Computed values

compound & symmetry & system & method & remark & result \\
\hline
Ge3Si2C & I-4m2 & - & r2SCAN meta-GGA & - & density of states within about 0.2 eV of the Fermi level 0.024 states/eV per atom \\
PtAg & Fd-3m & - & DFT-LDA & doubtful & density of states within about 0.2 eV of the Fermi level 0.506 states/eV per atom \\
LaRuSnSi & P21/m & - & DFT (PBEsol) & - & density of states within about 0.2 eV of the Fermi level 0.375 states/eV per atom; shear modulus (Hill average) 54.47 GPa; Young's modulus (Hill average) 140.2 GPa; Poisson's ratio (Hill average) 0.287; longitudinal speed of sound in a polycrystal 4.904 km/s; transverse speed of sound in a polycrystal 2.681 km/s \\
Mn6Bi2P & P-62m & - & r2SCAN meta-GGA & - & density of states within about 0.2 eV of the Fermi level 0.299 states/eV per atom; spin polarisation near the Fermi level 72.87 %; largest spin moment on one atom 3.821 μB \\
Cu5Sn & C2/m & - & DFT (PBEsol) & - & density of states within about 0.2 eV of the Fermi level 0.267 states/eV per atom \\
Ti2ZnN MAX phase & - & +2% biaxial strain in the (0001) plane & r2SCAN meta-GGA & - & density of states within about 0.2 eV of the Fermi level 0.433 states/eV per atom; energy relative to the unstrained cell 11.18 meV/atom; mean in-plane stress, positive in tension 6.871 GPa \\
Mo4Si2CN & P-3m1 & on the lattice of Ti4Si2CN & DFT (PBEsol) & - & density of states within about 0.2 eV of the Fermi level 0.858 states/eV per atom \\
Y2Pt3Cu(10-10) surface & P6_3/mmc & 9.4 Å film & BEEF-vdW & - & density of states within about 0.2 eV of the Fermi level 0.551 states/eV per atom \\
RhSb & Pnma & (001) surface, 15.8 Å film & HSE06 hybrid DFT & - & density of states within about 0.2 eV of the Fermi level 0.295 states/eV per atom \\
Sr2Fe3O5 & Cmmm & on the lattice of Sr2Cu3O5 & r2SCAN meta-GGA & - & density of states within about 0.2 eV of the Fermi level 0.250 states/eV per atom; spin polarisation near the Fermi level -39.25 %; largest spin moment on one atom 3.328 μB \\
MnFe5PtCo & Amm2 & - & DFT (PBEsol) & - & density of states within about 0.2 eV of the Fermi level 0.799 states/eV per atom; spin polarisation near the Fermi level 10.94 %; largest spin moment on one atom 2.860 μB \\
NbRh(010) surface & P2_1/m & 9.1 Å film & DFT (PBEsol) & - & density of states within about 0.2 eV of the Fermi level 1.171 states/eV per atom \\
YMnFeGe2 & I-4m2 & +1.5% biaxial strain in the (001) plane, other dimensions held & DFT (PBEsol) & - & density of states within about 0.2 eV of the Fermi level 0.471 states/eV per atom; spin polarisation near the Fermi level -10.75 %; largest spin moment on one atom 2.422 μB; magnetocrystalline anisotropy (positive for an easy axis) 0.088 meV/atom; magnetocrystalline anisotropy per volume (positive for an easy axis) 0.864 MJ/m³; orbital moment of the most magnetic element 0.024 μB \\
Li3Ga & Fm-3m & at 3 GPa & DFT-LDA & - & density of states within about 0.2 eV of the Fermi level 0.360 states/eV per atom; mean Fermi velocity 8.533 10⁵ m/s \\
YGaO2Te & P4mm & - & TM & - & density of states within about 0.2 eV of the Fermi level 0.117 states/eV per atom \\
V5Ru6Zn & Cmmm & (010) surface, 12.6 Å film & HSE06 hybrid DFT & - & density of states within about 0.2 eV of the Fermi level 0.555 states/eV per atom \\
B2 TiRu & Pm-3m & -1.5% uniaxial strain along [111] & r²SCAN+SOC & - & density of states within about 0.2 eV of the Fermi level 0.224 states/eV per atom; mean Fermi velocity 7.472 10⁵ m/s; energy relative to the unstrained cell 2.599 meV/atom; uniaxial stress, positive in tension -3.815 GPa \\
MoTaC2 & P63/mmc & - & HSE06 hybrid DFT & - & density of states within about 0.2 eV of the Fermi level 0.339 states/eV per atom \\
Y4AsP2Se & P2/m & +1.5% biaxial strain in the (001) plane & WC & - & density of states within about 0.2 eV of the Fermi level 0.224 states/eV per atom \\
BaLa2Zn3 & P4/mmm & - & HSE06 hybrid DFT & - & density of states within about 0.2 eV of the Fermi level 0.629 states/eV per atom \\
CaAuCuGe2 & I-4m2 & - & MS-PBEl & - & density of states within about 0.2 eV of the Fermi level 0.302 states/eV per atom \\
Fe2Sn13(100) surface & P-1 & 13.6 Å film & r2SCAN meta-GGA & - & density of states within about 0.2 eV of the Fermi level 0.427 states/eV per atom \\
NbAgCu4 & F-43m & - & HSE06 hybrid DFT & - & density of states within about 0.2 eV of the Fermi level 0.338 states/eV per atom; shear modulus (Hill average) 68.60 GPa; Young's modulus (Hill average) 178.5 GPa; elastic constant C11 226.2 GPa; elastic constant C12 111.0 GPa; elastic constant C44 77.12 GPa \\
YAg2In & - & film, in (110) orientation,, about 10 Å thick & HSE06 hybrid DFT & - & density of states within about 0.2 eV of the Fermi level 0.432 states/eV per atom \\
ScIr2Cd & Fm-3m & - & r2SCAN meta-GGA & - & density of states within about 0.2 eV of the Fermi level 0.459 states/eV per atom; mean Fermi velocity 6.965 10⁵ m/s; shear modulus (Hill average) 67.39 GPa; Young's modulus (Hill average) 180.0 GPa; elastic constant C11 228.7 GPa; elastic constant C12 158.7 GPa \\
BaSrPt2Ga2Sn4 & Amm2 & - & rVV10 & - & density of states within about 0.2 eV of the Fermi level 0.329 states/eV per atom \\
CaTiB4 & P6/mmm & - & optB88-vdW & - & density of states within about 0.2 eV of the Fermi level 0.325 states/eV per atom \\
V3Ru2 & P4/mmm & -1% biaxial strain in the (110) plane & r2SCAN meta-GGA & - & density of states within about 0.2 eV of the Fermi level 1.019 states/eV per atom; mean in-plane stress, positive in tension -4.345 GPa \\
Ta3SiC & Cmcm & - & HSE06 hybrid DFT & - & density of states within about 0.2 eV of the Fermi level 0.326 states/eV per atom \\
GdCd2 & P6/mmm & - & r2SCAN meta-GGA & - & density of states within about 0.2 eV of the Fermi level 0.593 states/eV per atom; mean Fermi velocity 4.869 10⁵ m/s; spin polarisation near the Fermi level 23.87 %; largest spin moment on one atom 7.477 μB \\
MoNb2N3 & Cm & - & HSE06 hybrid DFT & - & density of states within about 0.2 eV of the Fermi level 0.294 states/eV per atom \\
TiIr & - & film, in (010) orientation,, about 8 Å thick ({110} on the underlying tetragonal axes), with Pt for the outermost Ir & HSE06 hybrid DFT & - & density of states within about 0.2 eV of the Fermi level 0.832 states/eV per atom \\